DFT results

Cu7S5SeTe in R3m, no. 160 was studied in r2SCAN meta-GGA, where its volume of the conventional unit cell (hexagonal axes, Z = 3) equals 780.0 Å³.
In2Ga3AlN6 in P3m1 was studied in r2SCAN meta-GGA, where its conventional cell volume (12 atoms) equals 150.7 Å³.
C3HfReSc in P-6m2, no. 187 was studied in r2SCAN meta-GGA, where its unit cell volume (Z = 2) equals 136.4 Å³.
As2BaInNa in C2/m, no. 12 was studied in HSE06 hybrid DFT, where its volume of the conventional unit cell (20 atoms) equals 603.6 Å³.
Within r2SCAN meta-GGA, AlCu4Zr in F-43m, no. 216 is found to have a volume of the conventional unit cell of 330.5 Å³ and a number of formula units Z of 4.
Mg8Cd8O15Se in P1 was studied in r²SCANh, where its volume of the unit cell (32 atoms) equals 375.4 Å³.
Within HSE06 hybrid DFT, InGaAl2AsPSb2 in P1 is found to have a cell volume V of 212.4 Å³, a number of formula units Z of 1 and a volume per atom of 26.54 Å³.
AsBiO4 in I41/a, no. 88 was studied in DFT-LDA, where its unit cell volume equals 300.3 Å³ and its number of atoms in the cell equals 24.
Within GGA-PBE, CoGe2RhV2 in Pmn21, no. 31 is found to have a unit-cell volume of 165.9 Å³ and a number of atoms in the cell of 12.
Within r²SCAN+rVV10, Ac4N2Se2S in C2/m is found to have a unit cell volume (Z = 2) of 483.3 Å³.
Within MACE-MPA-0 (machine-learned potential), NiO6SSr in P312, no. 149 is found to have a volume of the conventional unit cell (9 atoms) of 108.5 Å³ and a volume per atom of 12.06 Å³.
Within r2SCAN meta-GGA, Cd3Se2Sn2Te3 in R3m, no. 160 is found to have a unit cell volume (hexagonal axes) of 827.1 Å³ and a number of atoms in the cell of 30.